Calculations on L10 AuAg with PBE+D3(BJ) yield a unit cell volume (Z = 1) of 33.89 Å³.

With DFT (LDA), we obtain for Ta2Si2CN4 (space group P-3m1, No. 164) a unit cell volume (Z = 1) of 94.05 Å³.

Calculations on RbMgSbCl6 (space group P312, No. 149) with r2SCAN0 yield a unit cell volume of 283.8 Å³ and a number of formula units Z of 1.

With DFT-PBEsol, we obtain for Ca2CdZn3Te6 (space group P3m1, No. 156) a unit cell volume of 397.8 Å³ and a number of formula units Z of 1.